Computed values

Crystal	Symmetry	Method	Conventional cell volume (Z = 2) [Å³]	Volume per atom [Å³]
neodymium cobalt boride NdCo4B	P6/mmm	r2SCAN	153.1	12.76